tetragonal SrCeN2 in P4/mmm by r2SCAN -> net magnetic moment μ 0.00 Bohr magnetons per atom